Y2S6O21 (P-1); DFT-r2SCAN; electron mass (at 16° from the normal to the ac plane) 2.3 m_e; electron mass (at 15° from a) 3.3 m_e
RbCa2IO6 (Pnnm); DFT-r2SCAN; electron mass (along b) 0.63 m_e; electron mass (along a) 0.70 m_e; electron mass (along c) 0.73 m_e
Rb2PdI2Br2 (Pmm2); r²SCAN+rVV10; electron mass (along b) 0.49 m_e; electron mass (along c) 0.54 m_e; electron mass (along a) 6.2 m_e
Cu4GeP8 (I41/a); DFT-r2SCAN; electron mass (in the ab plane) 0.43 m_e; electron mass (along c) 0.30 m_e
K2BO3 (P63/mmc); DFT-r2SCAN; electron mass (in the ab plane) 5.8 m_e; electron mass (along c) 22 m_e
Mg3NpN4 (I4/mmm); DFT-r2SCAN; electron mass (in the ab plane) 1.6 m_e; electron mass (along c) 35 m_e
InGeF7 (P21); DFT-r2SCAN; electron mass (at 4° from the normal to the ab plane) 0.43 m_e; electron mass (along b) 0.45 m_e; electron mass (at 4° from a) 0.47 m_e
Rb3Mn2F7 (I4/mmm); r²SCAN+U; electron mass (in the ab plane) 0.49 m_e; electron mass (along c) 0.54 m_e
LiFeF6 (P4_2nm); r²SCAN+U; electron mass (in the ab plane) 3.8 m_e
PbScInBr6 (P312); r²SCAN+rVV10; electron mass (in the ab plane) 14 m_e; electron mass (along c) 2.5 m_e
Sr2Zn(OH)6 (P2_1/c); DFT-r2SCAN; electron mass (at 8° from a) 0.41 m_e; electron mass (across that direction) 0.42 m_e
ZnCrTeO6 (P-31c); DFT-r2SCAN; electron mass (in the ab plane) 10 m_e; electron mass (along c) 11 m_e
Na2Ga2Te3 (C2/m); r²SCAN+rVV10; electron mass (at 3° from a) 0.30 m_e; electron mass (at 3° from the normal to the ab plane) 0.54 m_e; electron mass (along b) 0.81 m_e
KAlS4 (P-1); r²SCAN+rVV10; electron mass (at 26° from [1−10]) 0.99 m_e; electron mass (at 7° from [10−1]) 1.9 m_e; electron mass (at 23° from [011]) 7.0 m_e
C6H6AgBF4N4 (Pc); r²SCAN+rVV10; electron mass (at 16° from [10−1]) 1.0 m_e; electron mass (at 31° from the normal to the ab plane) 10 m_e
Rb2MnI5 (I4mm); r²SCAN+U+rVV10; electron mass (in the ab plane) 0.48 m_e; electron mass (along c) 9.3 m_e
Sr2FeRuO6 (C2/m); r²SCAN+U; electron mass (at 4° from c) 1.5 m_e; electron mass (at 4° from the normal to the bc plane) 2.4 m_e; electron mass (along b) 4.4 m_e
C8H4F4N2O (P-1); r²SCAN+rVV10; electron mass (at 14° from a) 0.77 m_e; electron mass (along [11−1]) 1.0 m_e; electron mass (at 23° from [111]) 1.1 m_e
NaLiFe2Cl8 (I-4m2); r²SCAN+U+rVV10; electron mass (along c) 42 m_e
Ba4PbBr10 (Immm); r²SCAN+rVV10; electron mass (along a) 0.70 m_e; electron mass (along b) 1.2 m_e
MoCl3 (P-31c); r²SCAN+U+rVV10; electron mass (in the ab plane) 13 m_e; electron mass (along c) 38 m_e
BiV5O10 (P1); r²SCAN+U; electron mass (at 3° from a) 8.6 m_e; electron mass (at 17° from b) 23 m_e; electron mass (at 17° from the normal to the ab plane) 34 m_e
PaIBr (C2/m); r²SCAN+rVV10; electron mass (along b) 3.3 m_e; electron mass (at 9° from the normal to the ab plane) 7.3 m_e; electron mass (at 9° from a) 41 m_e
C12H14Cl2O5S (P-1); r²SCAN+rVV10; electron mass (along a) 1.2 m_e; electron mass (at 15° from c) 39 m_e